Ca1 Rb2 Sb2 Yb1 (space group P-4m2); r²SCAN+rVV10; unit-cell volume 239.2 Å³; number of atoms in the cell 6; volume per atom 39.87 Å³
Cu2 Se7 U3 (space group P6<sub>3</sub>); r2SCAN meta-GGA; unit-cell volume (24 atoms) 543.4 Å³